Simulation summary

Q: What does r2SCAN+D3(BJ) give for Sc8Se3Te [#156]?
A: The unit cell volume is 277.5 Å³ and the number of formula units Z is 1.